Calculated properties

| Compound | Symmetry | Method | Remark | Magnetic moment [μB/formula unit] |
|---|---|---|---|---|
| mercury(II) sulfide | No. 186 | r2SCAN meta-GGA | - | 0.00 |
| Sr16Cu7NiO28 (strontium copper nickel oxide) | No. 1 | r²SCAN+U | the magnetic order is undecided | 1.00 |
| C15 GdRh2 | - | vdW-DF2 | - | 7.0 |
| VFe3 | P4/mmm | r2SCAN meta-GGA | - | 5.6 |